Q: What does r2SCAN give for CaLaGe2 (Amm2)?
A: The E_above_hull is 44 meV/atom, the cohesive energy per atom is 4.27 eV/atom, the DOS at the Fermi level is 0.65 per eV per atom, the γ_bare is 6.16 mJ/(mol K²) and the calculated density is 5.21 g/cm³.

Task: estimate the PBEsol+DMFT result for the (11-20) surface plane of rhombohedral MgVN2 (R-3m) (4.3 Å film).
Answer: Sommerfeld coefficient γ 7.420 mJ/(mol K²)

Task: estimate the r2SCAN result for Ba3Al5 (P63/mmc).
Answer: constant-volume heat capacity at 50 K 75.2 J/(mol K), constant-volume heat capacity at 100 K 135.2 J/(mol K), constant-volume heat capacity at 200 K 177.6 J/(mol K), constant-volume heat capacity at 298 K 188.8 J/(mol K), constant-volume heat capacity at 600 K 196.8 J/(mol K) and constant-volume heat capacity at 1000 K 198.4 J/(mol K)

Task: estimate the PBEsol+DMFT result for cubic CrCu3Se4 (P-43m) (remark: doubtful: differences from other cells or methods may come from unequal k-meshes, smearings or other settings).
Answer: Sommerfeld coefficient γ 62.128 mJ/(mol K²)

Q: What does r2SCAN give for Zr2WAl3 (R-3m)?
A: The E_above_hull is 61 meV/atom, the cohesive energy per atom is 5.45 eV/atom, the DOS at the Fermi level is 0.68 per eV per atom, the γ_bare is 9.66 mJ/(mol K²), the calculated density is 6.92 g/cm³ and the SOC-corrected formation energy is -0.424 eV/atom.

Q: What does r²SCAN+DMFT at 600 K with a fixed double counting give for tetragonal ZrNbGa (I4/mmm)?
A: The smaller of the magnetic-ion shares of the valence and conduction band edge states in DMFT, taken as 0 when no gap exists or a wide band sets it is 0.00 % and the electronic heat capacity coefficient by DMFT is 6.57 mJ/(mol K²).

Task: estimate the r2SCAN result for trigonal Mn2Rh3Ge (P-3m1).
Answer: E_above_hull 0.0 meV/atom, cohesive energy per atom 5.02 eV/atom, DOS at the Fermi level 0.25 per eV per atom, γ_bare 3.48 mJ/(mol K²) and calculated density 9.86 g/cm³

Task: estimate the PBEsol+DMFT result for monoclinic Mg2ScCrO6 (C2/m).
Answer: Sommerfeld coefficient γ 35.96 mJ/(mol K²)

Task: estimate the r2SCAN result for orthorhombic ScRu6Ga5 (Cmmm).
Answer: E_above_hull 8 meV/atom, cohesive energy per atom 5.08 eV/atom, DOS at the Fermi level 0.79 per eV per atom, γ_bare 22.4 mJ/(mol K²) and calculated density 9.93 g/cm³

Q: What does r2SCAN give for orthorhombic RuTa2O7F (Cmmm)?
A: The constant-volume heat capacity at 50 K is 26 J/(mol K), the constant-volume heat capacity at 100 K is 81 J/(mol K), the constant-volume heat capacity at 200 K is 162 J/(mol K), the constant-volume heat capacity at 298 K is 205 J/(mol K), the constant-volume heat capacity at 600 K is 252 J/(mol K) and the constant-volume heat capacity at 1000 K is 266 J/(mol K).

Q: What does r²SCAN with the coupling to phonons give for cubic TiC?
A: The Sommerfeld constant γ from r2SCAN is 0.71 mJ/(mol K²).
Experiment gives TiC (Fm-3m) a Sommerfeld coefficient of 0.51 mJ/(mol K²) (B1 (NaCl type)).

Task: estimate the r2SCAN result for CaMnAgP (P4/nmm).
Answer: E_above_hull 82 meV/atom, cohesive energy per atom 3.55 eV/atom, DOS at the Fermi level 0.57 per eV per atom, γ_bare 5.40 mJ/(mol K²) and calculated density 4.85 g/cm³

Q: What does r2SCAN give for trigonal Ti2N (P-31m)?
A: The E_above_hull is 66 meV/atom, the cohesive energy per atom is 6.11 eV/atom, the DOS at the Fermi level is 0.70 per eV per atom, the γ_bare is 4.95 mJ/(mol K²) and the calculated density is 4.99 g/cm³.
As measured, Ti2N (P42/mnm) has a density of 4.91 g/cm³ (X-ray density).

Task: estimate the r²SCAN+rVV10 result for orthorhombic BaBi5 (Cmmm).
Answer: E_above_hull 104 meV/atom, cohesive energy per atom 2.80 eV/atom, DOS at the Fermi level 0.54 per eV per atom, γ_bare 7.56 mJ/(mol K²), calculated density 9.74 g/cm³ and SOC-corrected formation energy -0.321 eV/atom

Task: estimate the r2SCAN result for TbCu2Ge2 (I4/mmm).
Answer: E_above_hull 0.0 meV/atom, DOS at the Fermi level 0.23 per eV per atom, γ_bare 2.65 mJ/(mol K²) and calculated density 8.59 g/cm³

Q: What does r2SCAN give for rhombohedral Mg2Nb2Ir3 (R-3m)?
A: The E_above_hull is 53 meV/atom, the cohesive energy per atom is 5.87 eV/atom, the DOS at the Fermi level is 0.32 per eV per atom, the γ_bare is 5.32 mJ/(mol K²), the calculated density is 10.92 g/cm³ and the SOC-corrected formation energy is -0.490 eV/atom.